First-principles data

Pnna GeAsSe(001) on I4/mmm Ca4Sb2O(001) was studied in r2SCAN+rVV10 with HSE06 band edges, where its valence band offset of GeAsSe with respect to Ca₄Sb₂O equals -1.71 eV and its conduction band offset of GeAsSe with respect to Ca₄Sb₂O equals -0.80 eV.